DFT results

With HSE, we obtain for Ir3CoTa2 in #166 a density of states N(E) averaged over approximately EF ± 0.2 eV of 0.940 states/eV per atom.
Calculations on IrKS2 in #164 with WC yield a CBM effective mass of 0.43 m_0.
With r²SCAN, we obtain for monoclinic NbAlO4 in #12 a temperature coefficient of the valence band edge at 300 K (fixed lattice) of 0.34 meV/K, a VBM ZPR (fixed lattice) of 369 meV and a valence band edge shift at 300 K (fixed lattice) of 418 meV.
With r²SCAN, we obtain for Ga3Rh4Ca2Ge in #115 an interband ε2 at 3 eV of 7.8 and an interband ε2 at 5 eV of 4.4.
Calculations on GaAuTe2 in #122 with r²SCAN yield a V/N of 30.1 Å^3/atom.
With DFT-LDA, we obtain for substitutional Pb on the In site (PbIn) (site 1 of 2) in SnIn3Sc12 in #123 (1 out of 6) (remark: doubtful: the average over energy may be far from the value at the Fermi level itself, and can even change the other way) a density of states N(E) averaged over approximately EF ± 0.4 eV of 1.525 states/eV per atom.
Calculations on conduction electrons in GaZn2PN4 in #82 with r²SCAN with spin–orbit coupling yield a S (600 K, doping 1e+18 cm⁻³) of -429 uV/K, a S (600 K, doping 1e+19 cm⁻³) of -237 uV/K and a S (600 K, doping 1e+20 cm⁻³) of -84 uV/K.
Calculations on AsCu3 in #221 (pressure: 3 GPa) with r²SCAN yield a frequency of the lowest Γ-point optical mode (negative values denote imaginary frequencies) of 123.8 cm-1.
With r²SCAN+rVV10, we obtain for the (001) Bi5SnLa8 surface in #82 (terminated by a half layer of Sn over 2 La) a work function Φ of 3.10 eV.
With r²SCAN+rVV10, we obtain for SnPb2CaCl8 in #10 an energy above the convex hull of 61 meV atom⁻¹, a cohesive energy of the solid of 3.54 eV/atom, a ρ_calc of 3.93 g cm⁻³ and a formation energy with SOC of -1.621 eV/atom.
When GaAgTe2 (I-42d) is measured, the band gap is 1.32 eV (chalcopyrite, 298 K, direct). Calculations on chalcopyrite GaAgTe2 with DD-RSH-CAM yield a theoretical band gap Eg of 1.35 eV.
With AM05, we obtain for CsSbTeO6 in #149 a directional harmonic mean hole mass ⟨1/mh*⟩⁻¹ of 2.739 m_0.
Calculations on SnAu2BaSe4 in #23 with r²SCAN+rVV10 yield a B/G ratio of 2.96, a longitudinal wave velocity of 2.59 km s⁻¹, a shear wave velocity of 1.25 km s⁻¹, an average sound velocity of 1.41 km s⁻¹, a TD of 137 K and a glass limit of κ_lat of 0.30 W/(m K).
With r²SCAN, we obtain for Ag2KCs3As2 in #6 a directional harmonic mean hole mass ⟨1/mh*⟩⁻¹ of 1.803 m_0, a Hill shear modulus of 7.42 GPa, a VRH Young's modulus of 19.68 GPa, a νH of 0.325 and a polycrystalline longitudinal sound velocity of 2.467 km s⁻¹.
Calculations on CoZrNbSi2 in #12 with r²SCAN yield a density of states N(E) averaged over approximately EF ± 0.2 eV of 0.461 states/eV per atom.
Calculations on NiRuGe4 in I4/mcm with r²SCAN yield a magnitude of e²qQ/h at the Ru site of 11.1 MHz, a max. NQR freq. (Ru) of 3.32 MHz, a principal component of the electric field gradient at the germanium site of 5.69 ×10²¹ V/m², a quadrupole asymmetry parameter for germanium of 0.59, a magnitude of e²qQ/h at the Ge site of 27.0 MHz and a max. NQR freq. (Ge) of 4.36 MHz.
Calculations on Zn3HgS2Se2 in #38 with HSE yield a theoretical band gap Eg of 1.58 eV.
Calculations on substitutional F on the S site (FS) in ScCuBaS3 in #63 (growth environment most conducive to this defect, lattice site 4c (0, 0.94, 0.25)) with r²SCAN with HSE06 band edges yield a defect formation enthalpy with the Fermi energy at midgap of 1.21 eV.
Calculations on Sn12InAu4 in #204 with r²SCAN yield a N(EF) of 0.44 per eV per atom.
Calculations on PtSrO3 in #182 (at the lattice parameters of CaPtO3) with G0W0+BSE yield an E_opt (first bright exciton) of 3.927 eV and a 589 nm refractive index with excitonic contributions included of 2.224.
With r²SCAN with HSE06 band edges, we obtain for ErPt3 on Si(111) (remark: this method failed its lab check; 4f levels left out) a ΦBn of 0.67 eV and a ΦBp of 0.45 eV.
With r²SCAN, we obtain for Sc6As2PTe3 in #12 a nearest-neighbour bond length d(Sc–P) of 2.60 Å, a nearest-neighbour bond length d(Sc–As) of 2.70 Å and a nearest-neighbour bond length d(Sc–Te) of 2.96 Å.
Calculations on the (001) NiMn4 surface in #87 with r²SCAN yield a work function Φ of 3.68 eV.
With r²SCAN, we obtain for FeB4 in #194 a mean Fe Bader volume of 9.2 Å³ and a mean B Bader volume of 6.6 Å³.
Calculations on Fm-3m Ag(100) on a Pnma CaSnO3(010) substrate with r²SCAN+rVV10 with HSE06 band edges (remark: this method failed a lab check: a barrier's change between two metals on one substrate) yield a ΦBn of 1.21 eV and a ΦBp of 3.00 eV.
Calculations on ZnMn2CrN in #123 with r²SCAN with spin–orbit coupling yield a μ_orb of N (spins ∥ c) of -0.002 Bohr magnetons and an orbital magnetic moment of nitrogen with spins along the a axis of -0.001 Bohr magnetons.
Calculations on PuBiO4 in #166 with HSE yield a largest atom-resolved magnetic moment of 2.92 Bohr magnetons, a magnetisation μ0M of 0.44 T and an energy gain of the FM state over the most stable alternative spin configuration of 3 meV per magnetic atom.
With MACE-MPA-0 (machine-learned potential), we obtain for In2Al2N2PAs in #25 ((100)-plane biaxial strain: +2%) (remark: doubtful: it relaxed to a cell whose proportions differ from the given one's by over 8%) a V/N of 17.9 Å^3/atom.
Calculations on wolframite-type MoMgO4 with r²SCAN (remark: has imaginary modes) yield a lowest phonon frequency ω_min (imaginary shown as negative) of -18 cm-1, a phonon cut-off frequency ν_max of 929 cm-1 and a highest zone-center longitudinal optical phonon frequency of 923 cm-1.
With r²SCAN, we obtain for MgSbF5 in #14 (absolute temperature 300 K) a cutoff frequency for 50% of the phonon heat transport in 100 nm grains of 55 cm-1 and a cutoff frequency for 90% of the phonon heat transport in 100 nm grains of 239 cm-1.
Calculations on BaCdAu2Ag in F222 with r²SCAN yield a V/N of 24.9 Å^3/atom.
Calculations on InLiS2 in #33 (absolute temperature 300 K) with r²SCAN yield a frequency below which phonons contribute 50% of κL of 37 cm-1 and a frequency below which phonons contribute 90% of κL of 91 cm-1.